Calculated properties

compound & space group & method & result \\
\hline
BiLaLuO2 & P4/mmm & r²SCAN+rVV10 & calculated energy gap 0.00 eV \\
As2STb3 & Immm & r²SCAN & elastic shear modulus 60 GPa; Young's modulus 147 GPa \\